First-principles data

In3SnSe4 (I4/mmm, tetragonal) by r2SCAN+rVV10 => cell volume V 405.0 Å³, number of formula units Z 2
Rb2CdZn2S4 (C2/m) by PBEsol => unit-cell volume (Z = 2) 425.7 Å³
Na2NiP (Cmcm, orthorhombic) by r²SCAN => unit cell volume 302.2 Å³, number of formula units Z 4
zinc blende ZnS (F-43m, cubic) by TM => volume of the unit cell 154.6 Å³, number of atoms in the cell 8, volume per atom 19.33 Å³
calcium selenate (I4_1/amd, tetragonal) by r2SCAN+rVV10 => cell volume 324.7 Å³, number of formula units Z 4
C5H5Br3GaN (P2_1/c, monoclinic) by rVV10 => unit cell volume 966.2 Å³, number of atoms in the cell 60
LaAuInGa2 (Imm2, orthorhombic) by r²SCAN => unit cell volume 221.5 Å³, number of atoms in the cell 10
NdTiTe3 (C2/m, monoclinic) by HSE06+D3 => unit cell volume (Z = 4) 547.0 Å³
In3Ga3Al2N8 (Cm, monoclinic) by PET-MAD-S 1.6 (machine-learned potential) => volume of the conventional unit cell 404.0 Å³, number of atoms in the cell 32
VPd6Au2 (C2/m, monoclinic) by PBEsol => unit cell volume 267.1 Å³, number of atoms in the cell 18
TlCd2SbO6 (R3) by r²SCAN => volume of the unit cell (hexagonal axes) 393.3 Å³, number of atoms in the cell 30, volume per atom 13.11 Å³
InSnSb (F-43m, cubic) by r²SCAN => volume of the unit cell 370.2 Å³, number of formula units Z 4
rhombohedral BiAlO3 (R3c) by PBE => volume of the conventional unit cell (hexagonal axes, 30 atoms) 345.6 Å³, volume per atom 11.52 Å³
Zn2NI (Pnma) by r²SCAN => unit cell volume 317.1 Å³, number of formula units Z 4
SrPd2GeP (I4mm) by PBEsol => conventional cell volume 182.2 Å³, number of formula units Z 2
TlBiSTe (R3m, rhombohedral) by SevenNet-0 (machine-learned potential) => unit cell volume (hexagonal axes) 387.3 Å³, number of formula units Z 3